Simulation summary

We ran r²SCAN on FeRhPtCu [F-43m] and found that its shear modulus is 80.6 GPa, its Young's modulus is 215 GPa, its Poisson ratio is 0.34, its density is 13 g/cm³, its hydrostatic bulk modulus is 220 GPa and its universal anisotropy index is 2.3. We ran r²SCAN on Cu2YbGe2 [I4/mmm] and found that its shear modulus is 49.5 GPa, its Young's modulus is 127 GPa, its Poisson ratio is 0.28, its density is 8.84 g/cm³, its hydrostatic bulk modulus is 96.6 GPa and its universal anisotropy index is 0.27. We ran r2SCAN+rVV10 on Bi2Ag6Ba [P4/mmm] and found that its shear modulus is 16.3 GPa, its Young's modulus is 44.8 GPa, its Poisson ratio is 0.37, its density is 9.24 g/cm³, its hydrostatic bulk modulus is 58.1 GPa and its universal anisotropy index is 2.3. When Mg3BiN [Pm-3m] is calculated with r²SCAN, the shear modulus is 62 GPa and the Young's modulus is 148 GPa. When ZrTi3C2 [P-3m1] is calculated with r²SCAN, the shear modulus is 51.9 GPa, the Young's modulus is 138 GPa, the Poisson ratio is 0.33, the density is 4.99 g/cm³, the hydrostatic bulk modulus is 131 GPa and the universal anisotropy index is 15. When BaPdO3 [C2/m] is calculated with r²SCAN, the shear modulus is 27.7 GPa, the Young's modulus is 74.8 GPa, the Poisson ratio is 0.35, the density is 6.49 g/cm³, the hydrostatic bulk modulus is 78.4 GPa and the universal anisotropy index is 6.0. We ran r²SCAN on MoHgO4 [C2/c] and found that its shear modulus is 33.8 GPa, its Young's modulus is 87.6 GPa, its Poisson ratio is 0.30, its density is 7.24 g/cm³, its hydrostatic bulk modulus is 55.9 GPa and its universal anisotropy index is 1.9. We ran r²SCAN on laurionite-type BaOHI and found that its shear modulus is 11 GPa and its Young's modulus is 27 GPa.